Rb3GdI4Br2 in C2 by r2SCAN+rVV10 -> sizes of spin moments (with spin-orbit coupling, Gd) 6.95 μB, net spin moment (with spin-orbit coupling) 6.98 μB per formula unit
BaSr₂Re₂O₉ in R3̄m by DFT-r2SCAN -> sizes of spin moments (with spin-orbit coupling, Re) 0.00 μB
AgMnTeO6 in P-31c by DFT-r2SCAN -> sizes of spin moments (with spin-orbit coupling, Ag) 0.45 μB, sizes of spin moments (with spin-orbit coupling, Mn) 2.45 μB, net spin moment (with spin-orbit coupling) 2.01 μB per formula unit
NpAm₂O₆ in P3̄m1 by DFT-r2SCAN -> sizes of spin moments (with spin-orbit coupling, Np) 2.10 μB, sizes of spin moments (with spin-orbit coupling, Am) 4.80 μB, net spin moment (with spin-orbit coupling) 12.55 μB per formula unit